{"compound": "CsWOF6", "space_group": "Cm", "system": "(201) surface", "method": "r²SCAN+rVV10", "remark": "may be polar", "surface formation energy [J m⁻²]": 0.29}
{"compound": "Pb16Zn4Ti3GeNb8O48", "space_group": "Cm", "system": "(11-1) surface", "method": "r2SCAN", "remark": "perhaps lowered by a distortion", "surface formation energy [J m⁻²]": 1.32}
{"compound": "Ca7Mn8Si17O48", "space_group": "P1", "system": "(110) surface", "method": "r²SCAN+U", "surface formation energy [J m⁻²]": 0.78}
{"compound": "ordered ScSe0.2S0.8", "space_group": "Immm", "system": "(001) surface, top layer a half-occupied layer of ScSe, then S", "method": "r2SCAN", "surface formation energy [J m⁻²]": 0.77}
{"compound": "K2Na4Be2O5", "space_group": "P42/mnm", "system": "(111) surface", "method": "r2SCAN", "surface formation energy [J m⁻²]": 0.66}
{"compound": "silicon nitride", "space_group": "Pmn21", "system": "(110) surface", "experimental value": "Si3N4 (phase not stated): mean surface energy 1.8 J/m² (clean powder surface)", "method": "r2SCAN", "surface formation energy [J m⁻²]": 2.37}
{"compound": "CsCuTe3", "space_group": "C2/c", "system": "(021) surface", "method": "r²SCAN+rVV10", "surface formation energy [J m⁻²]": 0.28}
{"compound": "y-yttrium disilicate", "system": "(001) surface", "method": "r2SCAN", "surface formation energy [J m⁻²]": 1.08}
{"compound": "LiZr2N3", "space_group": "Cmcm", "system": "(001) surface", "method": "r2SCAN", "surface formation energy [J m⁻²]": 1.09}
{"compound": "ScHf", "space_group": "Pmma", "system": "(102) surface", "method": "r2SCAN", "surface formation energy [J m⁻²]": 1.65}
{"compound": "C8H9CoNO6", "space_group": "P-1", "system": "(010) surface, ending in H over H, O and H", "method": "r²SCAN+rVV10", "surface formation energy [J m⁻²]": 0.24}
{"compound": "double perovskite barium magnesium tungstate", "system": "(210) surface", "method": "r2SCAN", "surface formation energy [J m⁻²]": 1.25}
{"compound": "YCu4Si2", "space_group": "P42/mnm", "system": "(111) surface", "method": "r2SCAN", "surface formation energy [J m⁻²]": 1.55}
{"compound": "AgPd5S8", "space_group": "F-43m", "system": "(311) surface", "method": "r2SCAN", "surface formation energy [J m⁻²]": 0.67}
{"compound": "Ge3P4", "space_group": "P-43m", "system": "(311) surface", "method": "r2SCAN", "remark": "may be polar", "surface formation energy [J m⁻²]": 0.73}
{"compound": "Hf2Al", "space_group": "I4/mcm", "system": "(100) surface, top layer a half-occupied layer of Al, then Hf", "method": "r2SCAN", "surface formation energy [J m⁻²]": 2.17}